DFT results

compound; symmetry; theory; Fermi-surface-averaged screened Coulomb interaction μ
LuS (lutetium monosulfide); P-6m2; a calculation of the electrons' pair interaction (RPA screening on LDA's bands); 0.56